DFT results

[r2SCAN+rVV10] ScTaO3S in P-1: formation enthalpy = -2.95 eV/atom